Crystal & Space group & Theory & Magnetic moment [μB/atom] \\
\hline
AgRbCs₂F₄ & I4/mmm & DFT (r2SCAN) & 0.0 \\
PdCs₃C₂ & P6₃22 & DFT (r2SCAN) & 0.0 \\